Calculated properties

* Dy2S3 (Pnma, no. 62): r2SCAN shifted to the HSE06 gap (remark: 4f levels left out) theoretical onset above band gap 0.72 eV, onset of direct absorption at 10 per μm 2.82 eV, direct absorption at 589 nm 1.2 per μm, efficiency of an ideal solar cell 0.5 μm thick by direct absorption 14.1 %
* SrMg2In (Cmcm, no. 63): r²SCAN absorption of a small sphere in water (400 to 700 nm) 20 μm²/μm³, absorption of a small sphere in water (700 to 1350 nm) 6.4 μm²/μm³
* 4H-SiC, Cl-on-C substitution complexed with a Mg-on-Si substitution (Cl_C–Mg_Si): HSE transition level above valence band (+1/0) 2.48 eV, transition level below conduction band (+1/0) 0.66 eV, transition level above valence band (0/-1) 2.80 eV, transition level below conduction band (0/-1) 0.34 eV
* YAl3 (P63/mmc): r²SCAN mean Bader charge (Y) 1.32 e, mean Bader charge (Al) -0.44 e
* Zr6AlC4 (Cmcm): r²SCAN (remark: metallic, and in good metals electrons carry most of the heat) bulk over shear modulus 1.42, longitudinal sound speed 7.32 km/s, transverse sound speed 4.41 km/s, mean sound speed 4.87 km/s, Debye temperature 583 K, minimum lattice thermal conductivity 1.5 W/(m K)
* Rh6IrPt (P4/mmm, no. 123), SL with (m, n) = (1, 1): DFT-LDA density of states within about 0.4 eV of the Fermi level 1.383 states/eV per atom
* Al3B2Sb5 (Imm2, no. 44): r2SCANh theoretical smallest direct gap 1.029 eV
* ZrTi6Mo2 (P-3m1): r2SCAN + SOC spin magnetisation 0.12 T